We ran r2SCAN+rVV10 on AgCs$_{2}$Cl in Cmcm and found that its mean atomic volume is 42.6 A^3/atom. We ran r2SCAN+rVV10 on ordered Zr$_{1.5}$Ti$_{0.5}$InC in P3m1 and found that its mean atomic volume is 17.4 A^3/atom. When Ca8RhSn2 in C2/m is calculated with r2SCAN, the mean atomic volume is 30.7 A^3/atom. We ran SevenNet-0 (machine-learned potential) on NiAg3Cu4 in P2/m and found that its mean atomic volume is 14.1 A^3/atom. When MoTiS$_{2}$Te$_{2}$ in P3m1 is calculated with HSE06+D3(BJ), the mean atomic volume is 20.5 A^3/atom. When Pd$_{5}$SrSi$_{3}$ in Cmcm is calculated with r2SCAN, the mean atomic volume is 17.3 A^3/atom. We ran r2SCAN+SOC on Ta2WCN2 in Pm and found that its mean atomic volume is 11.3 A^3/atom. We ran rVV10 on C$_{4}$H$_{12}$Cl$_{2}$PtS$_{2}$ in P2$_{1}$/c (pressure: 1 GPa) and found that its mean atomic volume is 10.7 A^3/atom.